Within r²SCAN, Ga1 Ge1 Mo1 in Pnma, #62 is found to have a unit cell volume of 192.1 Å³ and a number of atoms in the cell of 12.
VOsSi in P63/mmc was studied in GGA-PBE, where its cell volume (Z = 2) equals 80.28 Å³.
As3 Co4 S4 Sb1 in P1, #1 was studied in HSE, where its conventional cell volume (12 atoms) equals 177.5 Å³ and its volume per atom equals 14.79 Å³.
Al2 Mn1 Re1 Si2 in P-4m2, #115 was studied in PET-OMat-S (machine-learned potential) (remark: not the ground state), where its cell volume equals 91.16 Å³, its number of formula units Z equals 1 and its volume per atom equals 15.19 Å³.